Computed values

R-3m CuRhO2(01-12) on F-43m SiC(100) by r2SCAN+rVV10 with HSE06 band edges => valence band step from SiC to CuRhO2 -0.146 eV, conduction band step from SiC to CuRhO2 -0.0791 eV
Si2N2O(110) [Cmc21] grown on Al2O3(01-12) [R-3c] by r2SCAN+rVV10 with HSE06 band edges => valence band step from Al2O3 to Si2N2O 1.37 eV, conduction band step from Al2O3 to Si2N2O -0.180 eV